Calculated properties

Crystal & Space group & Functional & Remark & Result \\
\hline
Er2Rh2ZnGa3 & Cm & DFT-r2SCAN & 4f moments left out & total moment μ$_{tot}$ 0.00 μB per formula unit \\
Zn$_3$CoN & P4/mmm & r²SCAN+rVV10 & another spin order may be lower & magnetic moment per formula unit 0.89 μB \\
Ta$_2$Mn$_2$Ir$_3$Rh & Fmmm & DFT-r2SCAN & doubtful: it relaxed to a cell whose proportions differ from the given one's by over 8%; another spin order may be lower & total magnetic moment 7.53 μB/formula unit \\
BiHg3S4Cl & P63mc & DFT-r2SCAN & - & total magnetic moment 0.00 μB/formula unit \\
VW$_6$MnZn$_8$Al$_{16}$ & P2/m & r²SCAN+rVV10 & the magnetic order is undecided & magnetic moment per formula unit 2.42 μB \\
Ba2Ni2O5 & R32 & r²SCAN+U & - & total spin moment 0.00 μB/formula unit \\
Eu$_3$PI$_3$ & R$\bar{3}$c & r²SCAN+rVV10 & - & net moment 21.0 μB/formula unit \\
Mo$_2$NF$_5$ & P4/mmm & DFT-r2SCAN & - & total spin moment 0.00 μB/formula unit \\
PbMoF$_6$ & P312 & DFT-r2SCAN & another spin order may be lower & magnetic moment 2.0 μB/formula unit \\
MnGaGe & Immm & DFT-r2SCAN & - & total magnetic moment per formula unit 0.00 μB \\
MgNi2O4 & Fd-3m & OFR2 & - & total magnetic moment 2.00 μB/formula unit \\
ZnSi$_7$AsP & R3m & DFT-r2SCAN & - & net magnetic moment 0.00 μB per formula unit \\
K$_3$Mo$_{10}$O$_{30}$ & C2/m & MS2 & - & net magnetic moment 0.00 μB/formula unit \\
CaMn$_2$NAs & Cmcm & optB88-vdW & - & magnetic moment per formula unit 0.00 μB \\
Sc$_8$CoGa$_3$ & P6$_3$mc & DFT-r2SCAN & - & total spin moment 0.00 μB per formula unit \\
Tl$_2$MnFeS$_4$ & C2 & DFT-r2SCAN & the magnetic order is undecided & net moment 0.00 μB/formula unit \\
SnCdTiTe$_4$ & R3m & DFT-r2SCAN & - & magnetic moment 0.40 μB/formula unit \\
cobalt chromate & Pnma & DFT-PBEsol & other calculations of this phase find no net moment & net magnetic moment 0.79 μB per formula unit \\
cubic perovskite cesium calcium fluoride & Pm$\bar{3}$m & r²SCAN+rVV10 & - & magnetic moment 0.00 μB per formula unit \\
PbO & Pnma & r²SCAN+rVV10 & - & magnetic moment 0.00 μB per formula unit \\
PtIn$_{31}$Sb$_{32}$ & P$\bar{4}$3m & r²SCAN+rVV10 & - & magnetic moment 0.00 μB per formula unit \\
BaCrFeP$_2$O$_8$ & R3 & DFT-r2SCAN & another spin order may be lower & magnetic moment 6.00 μB/formula unit \\
TaVSbTe$_6$ & P$\bar{3}$ & r²SCAN+rVV10 & the magnetic order is undecided & net magnetic moment 0.00 μB per formula unit \\
CoFe & R-3m & optB88-vdW & - & total spin moment per formula unit 4.06 μB \\
Li$_{12}$AuPa$_3$Se$_{16}$ & C2 & r²SCANh & - & net magnetic moment 0.00 μB/formula unit \\
LiCeMgHg & P4/nmm & DFT-r2SCAN & - & total spin moment per formula unit 0.00 μB \\
Gd$_5$V$_2$B$_7$ & Cmmm & PBE+U & another spin order may be lower & total magnetic moment per formula unit 37.88 μB \\
Ba$_2$NbN$_3$ & C2/c & r²SCAN+rVV10 & - & net magnetic moment 0.00 μB per formula unit \\
Mn$_2$Ni$_6$GaGe & R$\bar{3}$m & revTPSS & - & total magnetic moment per formula unit 1.73 μB \\
Sr$_2$CoO$_3$H & Immm & rVV10+U & another spin order may be lower & total moment μ$_{tot}$ 2.00 μB per formula unit \\
EuIrGe & Pnma & DFT-r2SCAN & - & magnetic moment 0.00 μB/formula unit \\
alpha-dicobalt silicide & - & SCAN & - & magnetic moment 1.45 μB/formula unit \\